{"compound": "KPbNiF6", "space_group": "P312, #149", "method": "hybrid DFT (HSE06)", "calculated band gap [eV]": 1.17}
{"compound": "MgCoIrSn", "space_group": "F-43m, #216", "method": "hybrid DFT (HSE06)", "calculated band gap [eV]": 0.00}
{"compound": "Sr3MgNb2O9", "space_group": "P-3m1, #164", "method": "hybrid DFT (HSE06)", "calculated band gap [eV]": 4.26}
{"compound": "ZrSn2S3Se3", "space_group": "P3m1, #156", "system": "-1% biaxial strain in the (0001) plane", "method": "HSE06+D3(BJ)", "calculated band gap [eV]": 0.88}
{"compound": "Ba6PtAgIn", "space_group": "P312", "method": "DFT (r2SCAN)", "calculated band gap [eV]": 0.00}
{"compound": "Sr2Sc2O5", "space_group": "P4/mmm, #123", "method": "hybrid DFT (HSE06)", "calculated band gap [eV]": 3.49}
{"compound": "CsPb(BF4)3", "space_group": "Cm, #8", "method": "hybrid DFT (HSE06)", "calculated band gap [eV]": 8.54}
{"compound": "SrLi2O2", "space_group": "I4_1/amd, #141", "method": "DFT (r2SCAN)", "calculated band gap [eV]": 3.76}
{"compound": "Fe8SnSe18", "space_group": "P-1, #2", "method": "hybrid DFT (HSE06)", "calculated band gap [eV]": 0.67}
{"compound": "Mg3MnO4", "space_group": "Pmmm, #47", "method": "hybrid DFT (HSE06)", "calculated band gap [eV]": 3.89}
{"compound": "ordered Ga0.75Al0.25As0.5Sb0.5", "space_group": "Pmm2, #25", "system": "+0.8% biaxial strain in the (100) plane", "method": "DFT-PBEsol", "calculated band gap [eV]": 0.00}
{"compound": "K2PtI4Cl2", "space_group": "C2/m", "method": "hybrid DFT (HSE06)", "calculated band gap [eV]": 1.27}